Within HSE06, ZnCd2CaTe4 in R3m, No. 160 is found to have a unit-cell volume (hexagonal axes) of 858.7 Å³ and a number of atoms in the cell of 24.